{"compound": "trigonal Nb3SBr7", "space_group": "P3m1, No. 156", "method": "r2SCAN+rVV10", "vibrational free energy F_vib at T = 50 K [meV atom⁻¹]": 31, "vibrational free energy F_vib at T = 100 K [meV atom⁻¹]": 27, "vibrational free energy F_vib at T = 200 K [meV atom⁻¹]": 7, "vibrational free energy F_vib at T = 298 K [meV atom⁻¹]": -23, "vibrational free energy F_vib at T = 600 K [meV atom⁻¹]": -160, "vibrational free energy F_vib at T = 1000 K [meV atom⁻¹]": -400}
{"compound": "orthorhombic CaAg2", "space_group": "Imma, No. 74", "method": "r2SCAN meta-GGA", "vibrational free energy F_vib at T = 50 K [meV atom⁻¹]": 19, "vibrational free energy F_vib at T = 100 K [meV atom⁻¹]": 12, "vibrational free energy F_vib at T = 200 K [meV atom⁻¹]": -16, "vibrational free energy F_vib at T = 298 K [meV atom⁻¹]": -56, "vibrational free energy F_vib at T = 600 K [meV atom⁻¹]": -223, "vibrational free energy F_vib at T = 1000 K [meV atom⁻¹]": -504}
{"compound": "monoclinic C4H4BrN2NaO3", "space_group": "C2/c, No. 15", "method": "r2SCAN+rVV10", "vibrational free energy F_vib at T = 50 K [meV atom⁻¹]": 170, "vibrational free energy F_vib at T = 100 K [meV atom⁻¹]": 168, "vibrational free energy F_vib at T = 200 K [meV atom⁻¹]": 159, "vibrational free energy F_vib at T = 298 K [meV atom⁻¹]": 146, "vibrational free energy F_vib at T = 600 K [meV atom⁻¹]": 83, "vibrational free energy F_vib at T = 1000 K [meV atom⁻¹]": -42}
{"compound": "orthorhombic In2SiF6", "space_group": "Fmmm, No. 69", "method": "r2SCAN+rVV10", "vibrational free energy F_vib at T = 50 K [meV atom⁻¹]": 54, "vibrational free energy F_vib at T = 100 K [meV atom⁻¹]": 50, "vibrational free energy F_vib at T = 200 K [meV atom⁻¹]": 32, "vibrational free energy F_vib at T = 298 K [meV atom⁻¹]": 6, "vibrational free energy F_vib at T = 600 K [meV atom⁻¹]": -111, "vibrational free energy F_vib at T = 1000 K [meV atom⁻¹]": -323}
{"compound": "MgIn6WO12", "space_group": "P-1", "method": "r2SCAN+U", "vibrational free energy F_vib at T = 50 K [meV atom⁻¹]": 62, "vibrational free energy F_vib at T = 100 K [meV atom⁻¹]": 61, "vibrational free energy F_vib at T = 200 K [meV atom⁻¹]": 51, "vibrational free energy F_vib at T = 298 K [meV atom⁻¹]": 34, "vibrational free energy F_vib at T = 600 K [meV atom⁻¹]": -55, "vibrational free energy F_vib at T = 1000 K [meV atom⁻¹]": -229}
{"compound": "cubic YRhTe", "space_group": "F-43m, No. 216", "method": "r2SCAN meta-GGA", "vibrational free energy F_vib at T = 50 K [meV atom⁻¹]": 25, "vibrational free energy F_vib at T = 100 K [meV atom⁻¹]": 20, "vibrational free energy F_vib at T = 200 K [meV atom⁻¹]": -2, "vibrational free energy F_vib at T = 298 K [meV atom⁻¹]": -35, "vibrational free energy F_vib at T = 600 K [meV atom⁻¹]": -181, "vibrational free energy F_vib at T = 1000 K [meV atom⁻¹]": -435}
{"compound": "Sr3As4", "space_group": "Fdd2", "method": "r2SCAN+rVV10", "vibrational free energy F_vib at T = 50 K [meV atom⁻¹]": 23, "vibrational free energy F_vib at T = 100 K [meV atom⁻¹]": 17, "vibrational free energy F_vib at T = 200 K [meV atom⁻¹]": -7, "vibrational free energy F_vib at T = 298 K [meV atom⁻¹]": -43, "vibrational free energy F_vib at T = 600 K [meV atom⁻¹]": -197, "vibrational free energy F_vib at T = 1000 K [meV atom⁻¹]": -462}
{"compound": "monoclinic Sn3GeO5", "space_group": "P21, No. 4", "method": "r2SCAN meta-GGA", "vibrational free energy F_vib at T = 50 K [meV atom⁻¹]": 54, "vibrational free energy F_vib at T = 100 K [meV atom⁻¹]": 51, "vibrational free energy F_vib at T = 200 K [meV atom⁻¹]": 36, "vibrational free energy F_vib at T = 298 K [meV atom⁻¹]": 12, "vibrational free energy F_vib at T = 600 K [meV atom⁻¹]": -99, "vibrational free energy F_vib at T = 1000 K [meV atom⁻¹]": -302}